Simulation summary

Q: What does HSE06 hybrid DFT give for Al4As3P (Pmm2)?
A: The theoretical widest gap near the Fermi level is 2.021 eV and the theoretical gap between filled and empty levels is 2.021 eV.

Task: estimate the r2SCAN meta-GGA result for Zn substituting for Ga (site 1 of 3) in Ga3AlN4 (Cm) (1 in 12).
Answer: theoretical widest gap near the Fermi level 2.708 eV and theoretical gap between filled and empty levels 0.000 eV
Experimentally, Al0.25Ga0.75N (alloy, amorphous) has an optical gap of 4.1 eV (film, from transmission cutoff near 300 nm, UV-visible transmission).

Task: estimate the DFT-LDA result for neutral Va_K in KPSn (P6_3mc) (24-atom simulation cell).
Answer: theoretical widest gap near the Fermi level 0.689 eV and theoretical gap between filled and empty levels 0.000 eV

Q: What does HSEsol give for KNaSe (F-43m)?
A: The theoretical widest gap near the Fermi level is 2.860 eV and the theoretical gap between filled and empty levels is 2.860 eV.